crystal & symmetry & system & theory & remark & result \\
\hline
CuAgAsP3 & P2_1, #4 & temperature: 600, bands: hse06, carriers: holes, doping: 19 & AMSET without the carriers' screening of phonons (r²SCAN's bands fitted to HSE06's, with spin-orbit coupling) & - & Seebeck coefficient with 10¹⁹ holes per cm³ at 600 K by AMSET 449 μV/K \\
HfTi2Mo & P4/mmm, #123 & - & DFT-r2SCAN & - & states at the Fermi level 1.53 per eV per atom \\
Hf3O3N2 & Cmcm, #63 & Hf_i, optimal growth conditions for forming the defect & r²SCAN with HSE06 band edges & further charges may be stable & formation energy with Fermi level at valence band top (charge +4) -7.40 eV; formation energy with Fermi level at valence band top (charge +3) -4.66 eV; formation energy with Fermi level at valence band top (charge +2) -1.73 eV; formation energy with Fermi level at valence band top (charge +1) 1.34 eV; formation energy with Fermi level at valence band top (charge 0) 4.68 eV \\
Ge2SeS & P2_1/m, #11 & - & r²SCAN+rVV10 & - & density 4.22 g/cm³; energy above competing phases 31 meV/atom; cohesive energy 3.71 eV/atom; states at Fermi level 0.05 per eV per atom \\